| compound | symmetry | method | energy above hull (E_hull) [meV/atom] | atomization energy per atom [eV/atom] | mass density [g cm⁻³] | experiment |
|---|---|---|---|---|---|---|
| defect chalcopyrite ZnGa2S4 | I-4 | r²SCAN | 0.0 | 3.60 | 3.77 | density 3.8 g/cm³ (defect chalcopyrite, structure uncertain) |